At the DFT (r2SCAN) level, tetragonal Ga3ZnIr4Ca2 (space group No. 115) shows an interband ε2 (0.5 eV) of 63, an interband ε2 (0.75 eV) of 49, an interband ε2 (1 eV) of 37, an interband ε2 (1.25 eV) of 26, an interband ε2 (1.5 eV) of 27 and an interband ε2 (2 eV) of 21.

According to DFT (r2SCAN), monoclinic Au6RuHf2 (space group No. 12) has an interband ε2 (0.5 eV) of 40, an interband ε2 (0.75 eV) of 29, an interband ε2 (1 eV) of 30, an interband ε2 (1.25 eV) of 26, an interband ε2 (1.5 eV) of 27 and an interband ε2 (2 eV) of 21.

According to DFT (r2SCAN), monoclinic Al2Pd8B (space group No. 12) has an interband ε2 (3 eV) of 9.8 and an interband ε2 (5 eV) of 6.1.

At the DFT (r2SCAN) level, AgIr4S8 (space group C2/m) shows an interband ε2 (0.5 eV) of 5.6, an interband ε2 (0.75 eV) of 5.0, an interband ε2 (1 eV) of 5.3, an interband ε2 (1.25 eV) of 4.7, an interband ε2 (1.5 eV) of 4.2 and an interband ε2 (2 eV) of 6.8.

According to r2SCAN+rVV10, monoclinic SrAt3 (space group No. 11) has an interband ε2 (0.5 eV) of 0.00, an interband ε2 (0.75 eV) of 0.00, an interband ε2 (1 eV) of 0.00, an interband ε2 (1.25 eV) of 0.06, an interband ε2 (1.5 eV) of 0.27 and an interband ε2 (2 eV) of 0.29.

According to DFT (r2SCAN), tetragonal GaPt4Ca2Ge3 (space group No. 115) has an interband ε2 (3 eV) of 6.1 and an interband ε2 (5 eV) of 6.7.

According to r2SCAN+rVV10, orthorhombic SnCsI4 (space group No. 63) has an interband ε2 (0.5 eV) of 0.69, an interband ε2 (0.75 eV) of 2.3, an interband ε2 (1 eV) of 3.9, an interband ε2 (1.25 eV) of 3.3, an interband ε2 (1.5 eV) of 1.8 and an interband ε2 (2 eV) of 1.5.

According to DFT (r2SCAN), Y3Pd3Ga8 (space group Immm) has an interband ε2 (3 eV) of 19 and an interband ε2 (5 eV) of 7.9.

At the DFT (r2SCAN) level, tetragonal Ga2PtRhCa (space group No. 129) shows an interband ε2 (3 eV) of 7.9 and an interband ε2 (5 eV) of 5.3.

At the DFT (r2SCAN) level, CaCu5Al7 (space group Imm2) shows an interband ε2 (3 eV) of 19 and an interband ε2 (5 eV) of 6.1.

At the DFT (r2SCAN) level, Ti2RhPt6 (space group C2/m) shows an interband ε2 (3 eV) of 26 and an interband ε2 (5 eV) of 6.9.

According to DFT (r2SCAN), cubic Sn4Pd4Ca3 (space group No. 217) has an interband ε2 (0.5 eV) of 58, an interband ε2 (0.75 eV) of 28, an interband ε2 (1 eV) of 15, an interband ε2 (1.25 eV) of 22, an interband ε2 (1.5 eV) of 23 and an interband ε2 (2 eV) of 14.

According to DFT (r2SCAN), LaNi2Cu (space group R3m) has an interband ε2 (0.5 eV) of 55, an interband ε2 (0.75 eV) of 52, an interband ε2 (1 eV) of 28, an interband ε2 (1.25 eV) of 23, an interband ε2 (1.5 eV) of 22 and an interband ε2 (2 eV) of 20.

At the DFT (r2SCAN) level, hexagonal Ir3SrGe2 (space group No. 191) shows an interband ε2 (0.5 eV) of 34, an interband ε2 (0.75 eV) of 33, an interband ε2 (1 eV) of 30, an interband ε2 (1.25 eV) of 25, an interband ε2 (1.5 eV) of 16 and an interband ε2 (2 eV) of 13.

According to DFT (r2SCAN), orthorhombic Zr6AgN4 (space group No. 63) has an interband ε2 (3 eV) of 9.8 and an interband ε2 (5 eV) of 6.2.

According to DFT (r2SCAN), tetragonal AlCuPt2La (space group No. 119) has an interband ε2 (0.5 eV) of 59, an interband ε2 (0.75 eV) of 62, an interband ε2 (1 eV) of 54, an interband ε2 (1.25 eV) of 22, an interband ε2 (1.5 eV) of 16 and an interband ε2 (2 eV) of 14.